r2SCAN+U+rVV10 predicts that AgCo2Br6 (C2/c) has a ΔHf of -0.5 eV per atom. r2SCAN meta-GGA gives BaAu2P4 (Immm) (on the lattice of BaNi2P4) a nearest-neighbor distance averaged over all atoms of 2.305 Å and an average nearest-neighbor distance at the 4-coordinate Au site of 2.302 Å. r2SCAN+rVV10 gives C6H4CuN6O2 (P21/m) a maximum integrated spin magnetization within an atomic sphere of 0.66 Bohr magnetons. r2SCAN+rVV10 gives AsTeF (P4/nmm) a V/N of 24 Å³/atom. GGA-PBEsol predicts that TiTaNiAu (P4mm) has a C13 of 152.4 GPa, a C33 of 269.0 GPa, a C44 of 109.4 GPa, a Poisson's ratio from the Hill-averaged bulk and shear moduli of 0.314, a longitudinal wave speed cL in a polycrystal of 4.784 km/s and a transverse wave speed cT in a polycrystalline solid of 2.493 km/s. r2SCAN meta-GGA predicts that Sc3AgC (R-3c) has an electric field gradient Vzz at Sc of -9.67 ×10²¹ V/m², an asymmetry parameter η of the Sc EFG tensor of 0.03, a magnitude of e²qQ/h at the Sc site of 51.5 MHz, a highest ν_NQR(Sc) of 11.0 MHz, an electric field gradient Vzz at Ag of -6.39 ×10²¹ V/m² and an asymmetry parameter η of the Ag EFG tensor of 0.00. r2SCAN+SOC predicts that conduction electrons in tetragonal BaTiO3 has a thermopower at 300 K for a doping level of 1e+18 cm⁻³ of -536 μV K⁻¹, a thermopower at 300 K for a doping level of 1e+19 cm⁻³ of -340 μV K⁻¹, a thermopower at 300 K for a doping level of 1e+20 cm⁻³ of -161 μV K⁻¹ and a thermopower at 300 K for a doping level of 1e+21 cm⁻³ of -35 μV K⁻¹. r2SCAN meta-GGA predicts that a (101) slab of SrCuV2O7 (Pnma) (terminated by 2 O, with Cu (out of CuV), V (out of CuV), 2 O and 2 O beneath, from the bulk band edges) has a surface electron affinity of 6.3 eV. r2SCAN meta-GGA predicts that the (001) surface of ErPtZn (Pnma) (ending in Er over Pt) has a surface relaxation Δz of the outer Er atoms (relative to the slab center, outward positive) of -0.14 Å. GGA-PBE predicts that EuCdGeS4 (Ama2) has a μ_spin(Eu) of 6.79 Bohr magnetons. r2SCAN+U and HSE06 predicts that MgV4O10 (Amm2) has a highest infrared-active longitudinal optical mode frequency of 1121 cm-1. r2SCAN meta-GGA gives delta-AlO(OH) (Pmn21) a DOS effective mass md* of the conduction band of 0.40 m0, a Nc at 300 K of 6.3e+18 per cm³, an energy separation to the next conduction band of 3.16 eV, a mh* of 2.2 m0, an effective hole mass for density of states calculations of 5.6 m0 and an effective density of states in the valence band at 300 K of 3.3e+20 per cm³. DFT-LDA predicts that Ba4AgP (P2/m) has an average DOS within approximately ±0.2 eV of the Fermi level of 0.816 states/eV per atom. r2SCAN meta-GGA predicts that Fe6CoPt5 (Immm) has a Drude plasma energy ħΩ_p of 5.56 eV, an rms electron group velocity at EF of 4.76 ×10⁵ m/s, an interconnect figure of merit ρλ of 11.0 ×10⁻¹⁶ Ω m², a minimum unscreened plasma frequency of 5.39 eV, a Drude plasma energy (maximum over directions) of 5.65 eV and an electrical resistivity times electron mean free path (ρ·λ) for transport along the best axis of 9.33 ×10⁻¹⁶ Ω m². r2SCAN meta-GGA gives TaNbN2 (P-6) a V/N of 11 Å³/atom. r2SCAN+rVV10 gives Tl3U3ZrS8 (R-3m) an average QTAIM atomic volume of Tl of 30.4 Å3, an average QTAIM atomic volume of U of 20.8 Å3, an average QTAIM atomic volume of Zr of 13.3 Å3 and an average QTAIM atomic volume of S of 29.0 Å3. HSE03 gives TiAgCu2 (Pmm2) (in the CoAgCu2 lattice) (remark: doubtful) an average DOS within approximately ±0.2 eV of the Fermi level of 0.372 states/eV per atom. r2SCAN meta-GGA gives Ni2CrAl3O8 (R-3m) a V/N of 10 Å³/atom. r2SCAN+rVV10 predicts that SnS (Amm2) has an occupation n_5s per Sn atom of 1.7, an occupied Sn 5s band centre relative to EF of -6.30 eV, an occupation n_5p per Sn atom of 1.8, an occupation n_3p per S atom of 4.6 and an occupied S 3p band centre relative to EF of -3.57 eV. r2SCAN meta-GGA gives ZrRh2Zn (P4/mmm) a CIELAB lightness of 79, an a* value of 2, a yellowness (b*) of -3 and a C*ab of 3. PET-OMAD-S (machine-learned potential) predicts that TiNb2Mo3 (P4/mmm) has a ΔHf of -0.1 eV per atom. r2SCAN+rVV10 predicts that Co2TiTe3 (P21/m) has a calculated VBM–CBM gap of 0.0 eV. r2SCAN meta-GGA gives Sc3Ag2Sn4 (C2/m) an electric field gradient Vzz at Ag of -3.39 ×10²¹ V/m² and an asymmetry parameter η of the Ag EFG tensor of 0.52. r2SCAN meta-GGA gives NiAu2Zn4 (I4/mmm) an imaginary part of the dielectric constant due to interband transitions at 3 eV of 6.6 and an imaginary part of the dielectric constant due to interband transitions at 5 eV of 5.5.